Computed values

Within DFT (r2SCAN), rock-salt HfN (Fm-3m, no. 225) is found to have a minimum plasma energy over polarizations of 9.33 eV, a median-to-maximum ratio of the plasma frequencies along the three principal axes of 1, a planar-surface α_s of 8 %, a visible light transmittance of a film 10 nm thick of 59 %, a LSPR quality factor −ε′/ε″ (λ = 633 nm) of 10.89 and a reflectance (633 nm) of 96 %.

hexagonal LiWN2 (P63/mmc, no. 194) was studied in DFT (r2SCAN), where its minimum plasma energy over polarizations equals 2.82 eV, its median-to-maximum ratio of the plasma frequencies along the three principal axes equals 1, its planar-surface α_s equals 65 %, its visible light transmittance of a film 10 nm thick equals 82 %, its LSPR quality factor −ε′/ε″ (λ = 633 nm) equals 0.00 and its reflectance (633 nm) equals 11 %.

cubic Sr3NdO4 (Pm-3m, no. 221) was studied in DFT (r2SCAN), where its minimum plasma energy over polarizations equals 3.86 eV, its median-to-maximum ratio of the plasma frequencies along the three principal axes equals 1, its planar-surface α_s equals 54 %, its visible light transmittance of a film 200 nm thick equals 20 %, its LSPR quality factor −ε′/ε″ (λ = 555 nm) equals 0.00 and its reflectance (555 nm) equals 11 %.